Simulation summary

Task: estimate the DFT-r2SCAN result for monoclinic PuP2IO8 (C2/m).
Answer: effective hole mass parallel to a 4.4 m₀ and hole effective mass along b 9.8 m₀

Task: estimate the DFT-r2SCAN result for hexagonal Li2NbVS4 (P-6m2).
Answer: mh (∥ ab) 0.99 m₀ and hole effective mass along the c axis 2.7 m₀

Q: What does r2SCAN+rVV10 give for monoclinic elemental phosphorus (P2/m)?
A: The effective mass of holes at 5° to the bc-plane normal is 0.17 m₀, the mh* (5° from c) is 1.1 m₀ and the hole effective mass along b is 1.9 m₀.
In experiments on P (black phosphorus, orthorhombic, Cmce), the hole mass is 0.238 m_e (single crystal, cyclotron mass in the a-c plane, field along b).

Q: What does DFT-r2SCAN give for monoclinic Ca3GaN3 (P21/c)?
A: The hole effective mass along b is 3.2 m₀, the hole mass 17° off [10−1] is 4.2 m₀ and the hole mass 2° off [101] is 13 m₀.